With r²SCAN+rVV10, we obtain for potassium thallium oxide (KTlO) in C2/m a cell volume V of 272.6 Å³, a number of atoms in the cell of 12 and a volume per atom of 22.72 Å³.

With r²SCAN, we obtain for thallium silver oxide (TlAg₃O₃) in Pbcm a unit cell volume (28 atoms) of 447.7 Å³ and a volume per atom of 15.99 Å³.

With r²SCAN, we obtain for AlZrGe₂N₅ in R3m a volume of the conventional unit cell (hexagonal axes) of 303.2 Å³, a number of formula units Z of 3 and a volume per atom of 11.23 Å³.

With r²SCAN, we obtain for rock-salt MgSe in Fm-3m a cell volume (Z = 4) of 164.0 Å³.